DFT results

RaBa2ScS4Cl [I4/mcm]
functional: r²SCAN
cell volume per atom: 29.0 Å3/atom

AgRhP2S6 [P-31c]
functional: r²SCAN+rVV10
heat of formation: -0.35 eV atom⁻¹

NiSi3P4 [I-42m], -1% biaxial strain in the (001) plane
functional: GGA-PBEsol
calculated direct band gap: 0.509 eV

SrBe3P3 [Pm-3n]
functional: GGA-PBEsol
minimum optical phonon frequency at q = 0: 56 cm⁻¹
highest zone-centre vibrational wavenumber excluding the longitudinal-optical (LO) shift: 644 cm⁻¹
vibrational frequency of strontium moving in phase with its own copies: 59 cm⁻¹